[r2SCAN] Mn5Mo2 (space group I4/mmm) (remark: doubtful; another spin order may be lower): total magnetic moment = 15.27 μB/formula unit
[r²SCAN+rVV10] Ga5As3Se3 (space group Pmm2, orthorhombic): magnetic moment = 0.00 μB/formula unit